Calculated properties

We ran DFT (r2SCAN) on CrRh2 in Cmcm and found that its largest sphere-integrated spin magnetic moment is 2.60 μ_B. We ran r²SCAN+U on cesium vanadium oxide (Cs2V4O9) in P4_2/m and found that its largest sphere-integrated spin magnetic moment is 0.68 μ_B and its E(best non-AM order) − E(best AM order) is -2.4 meV per magnetic atom. When SrCo(CO3)2 in P-1 is calculated with r²SCAN+U, the largest sphere-integrated spin magnetic moment is 2.65 μ_B. When magnesium zinc manganese sulfide (MgZn2MnS4) in I-42m is calculated with DFT (r2SCAN), the largest sphere-integrated spin magnetic moment is 4.19 μ_B. When bismuth nickel scandium oxide (BiNiSc2O6) in R3 is calculated with r²SCAN+U, the largest sphere-integrated spin magnetic moment is 1.69 μ_B. When Zr2Co2Zn3 in C2/m is calculated with DFT (r2SCAN), the largest sphere-integrated spin magnetic moment is 1.14 μ_B. When ordered Ba0.5Sr0.5CuO2 in P4/mmm is calculated with r²SCAN+U, the largest sphere-integrated spin magnetic moment is 0.53 μ_B. When intermetallic VPd6Al in P4/mmm is calculated with DFT (r2SCAN), the largest sphere-integrated spin magnetic moment is 1.59 μ_B. We ran DFT (r2SCAN) on ScZr2Fe in Immm and found that its largest sphere-integrated spin magnetic moment is 1.44 μ_B. When intermetallic V4AlSn in P4/mmm is calculated with DFT (r2SCAN), the largest sphere-integrated spin magnetic moment is 1.49 μ_B. We ran r²SCAN+rVV10 on copper fluoroborate in C2/m and found that its largest sphere-integrated spin magnetic moment is 0.80 μ_B. We ran DFT (r2SCAN) on palladium gallium rhodium oxide (PdGaRhO6) in P4_2nm and found that its largest sphere-integrated spin magnetic moment is 0.71 μ_B and its E(best non-AM order) − E(best AM order) is -7.2 meV per magnetic atom. We ran DFT (r2SCAN) on scandium iron gold carbide (Sc2FeAuC) in P4/mmm and found that its largest sphere-integrated spin magnetic moment is 2.01 μ_B. We ran DFT (r2SCAN) on chromium manganese boride (Cr3MnB4) in Pmm2 and found that its largest sphere-integrated spin magnetic moment is 2.26 μ_B. When yttrium titanium manganese germanide (YTiMnGe2) in I-4m2 is calculated with DFT (r2SCAN), the largest sphere-integrated spin magnetic moment is 3.39 μ_B. We ran DFT (r2SCAN) on LiCa2CoH6 in Fm-3m and found that its largest sphere-integrated spin magnetic moment is 1.42 μ_B. When V4CSe5 in C2/m is calculated with DFT (r2SCAN), the largest sphere-integrated spin magnetic moment is 1.31 μ_B. When RbKMnSe2S in C2/m is calculated with r²SCAN+rVV10, the largest sphere-integrated spin magnetic moment is 2.75 μ_B. We ran DFT (r2SCAN) on Ca2AgWO6 in P1 and found that its largest sphere-integrated spin magnetic moment is 0.40 μ_B. We ran DFT (r2SCAN) on chromium tungsten nitride (CrWN2) in Amm2 and found that its largest sphere-integrated spin magnetic moment is 2.84 μ_B. We ran DFT (r2SCAN) on intermetallic Mn2Pt5Al in Pbam and found that its largest sphere-integrated spin magnetic moment is 4.07 μ_B and its E(best non-AM order) − E(best AM order) is -19 meV per magnetic atom. We ran DFT (r2SCAN) on CaIrTeO6 in P-31c and found that its largest sphere-integrated spin magnetic moment is 0.46 μ_B. We ran r²SCAN+rVV10 on Ba2MnPuS5 in Cmc21 and found that its largest sphere-integrated spin magnetic moment is 4.04 μ_B and its E(best non-AM order) − E(best AM order) is -1.8 meV per magnetic atom. We ran r²SCAN+U on AlMoO(PO4)2 in P4/ncc and found that its largest sphere-integrated spin magnetic moment is 0.43 μ_B and its E(best non-AM order) − E(best AM order) is 0.0 meV per magnetic atom.